Formula & Symmetry & Method & Result \\
\hline
Au3PSe4 & Pmn21 & AM05 & conventional cell volume (16 atoms) 385.4 Å³ \\
MoTc$_{2}$P$_{12}$ & No. 15 & r²SCAN & unit cell volume (Z = 4) 930.0 Å³ \\
NaHgNpCl$_{6}$ & No. 149 & r2SCAN+rVV10 & unit cell volume 251.6 Å³; number of atoms in the cell 9 \\
CsTaTeO6 & P312 & MACE-MPA-0 (machine-learned potential) & conventional cell volume (Z = 1) 174.0 Å³ \\
Sr$_{2}$Cu$_{3}$Ga & No. 69 & r²SCAN & cell volume V 1112 Å³; number of formula units Z 8 \\
CaCN2 & R-3m & PBE & conventional cell volume (hexagonal axes) 178.4 Å³; number of formula units Z 3 \\
ilmenite-type ZnSiO$_{3}$ & No. 148 & LDA & unit cell volume (hexagonal axes, Z = 6) 262.1 Å³ \\
L12 ScIr$_{3}$ & No. 221 & r²SCAN & volume of the unit cell 60.12 Å³; number of atoms in the cell 4 \\
BiTe & No. 166 & PBE & unit cell volume (hexagonal axes) 202.4 Å³; number of atoms in the cell 6 \\
β-HgS & F-43m & PBEsol+D3(BJ) & unit cell volume 197.0 Å³; number of formula units Z 4 \\
FrAl$_{5}$S$_{8}$ & No. 12 & r²SCAN & unit cell volume (28 atoms) 550.5 Å³ \\
GaN & No. 194 & PBEsol & cell volume (4 atoms) 39.24 Å³; volume per atom 9.811 Å³ \\